Computed values

Q: What does r2SCAN meta-GGA give for BaSnO3 (space group Cmcm) (remark: without LO-TO splitting)?
A: The highest optical phonon frequency at Γ is 789 1/cm.
Measurements on BaSnO3 (cubic perovskite, Pm-3m) find a highest zone-centre phonon of 723 cm⁻¹ (single crystal, LO3 mode, flux-grown, far-IR spectroscopy).

Q: What does rev-vdW-DF2 give for carbon disulphide (space group Cmce)?
A: The median optical excitation energy is 3.934 eV.

Q: What does r2SCAN meta-GGA give for TiAgGe2 (space group P4/nmm) (on the lattice of HfAgGe2)?
A: The stiffness matrix element C33 is 110.7 GPa, the stiffness matrix element C44 is 44.55 GPa, the Poisson's ratio (Voigt–Reuss–Hill average) is 0.275, the longitudinal wave velocity of the polycrystalline aggregate is 4.449 km s⁻¹, the v_t (polycrystal) is 2.479 km s⁻¹ and the θ_D from elastic constants is 315.1 K.

Q: What does r2SCAN meta-GGA give for lutetium digermanate (space group C2/m)?
A: The C11 is 262 GPa, the C12 is 100 GPa, the C13 is 113 GPa, the C22 is 184 GPa, the C23 is 118 GPa and the C33 is 209 GPa.

Q: What does r2SCAN meta-GGA give for Hf2TiNi4Sb4 (space group I-42m)?
A: The refractive index for light polarized perpendicular to the c axis is 4.316 and the n_c is 4.245.

Task: estimate the r²SCAN+rVV10 result for Ge4Re3Te3 (space group Im-3m).
Answer: crystallographic density D_x 10.78 g/cm3, ΔE vs. competing phases 171 meV/atom and cohesive energy of the solid 4.68 eV atom⁻¹

Q: What does r2SCAN meta-GGA give for Eu(OH)Cl (space group P63mc)?
A: The effective DOS N_v (T = 300 K) is 2.8e+21 per cm³ and the E(VB) − E(VB−1) in the spin channel of the valence-band maximum is 0.00 eV.

Task: estimate the r²SCAN+rVV10 with HSE06 band edges result for a S vacancy defect in AgCd2InS4 (space group I-42m) (in the growth that favours it most).
Answer: formation energy at the VBM for charge state +2 0.95 eV, formation energy at the VBM for charge state 0 2.04 eV, formation energy at the VBM for charge state -1 4.13 eV and formation energy at the VBM for charge state -2 6.43 eV

Task: estimate the r2SCAN meta-GGA result for Zr2TiNbO (space group P4/mmm).
Answer: magnetic polarization J 0.057 T and spin polarization of the density of states at the Fermi level 13 %

Q: What does r2SCAN meta-GGA give for Zr3NbMn8 (space group Cm)?
A: The C46 is -5.2 GPa.

Task: estimate the HSE06 hybrid DFT result for NaCu(IO3)3 (space group P-1).
Answer: calculated smallest direct band-gap energy E_g,dir 3.88 eV and calculated E_g (with SOC) 3.65 eV

Task: estimate the r2SCAN meta-GGA result for CaLaPtAg (space group Amm2).
Answer: bare conduction-electron plasma energy E_p 3.75 eV, smallest principal value of unscreened ħω_p 3.25 eV, lowest-energy plasmon 11.03 eV, Q_LSP (−ε′/ε″) at 633 nm 0.14, fraction of incident sunlight absorbed by an opaque specimen 44 % and VLT (10 nm film) 38 %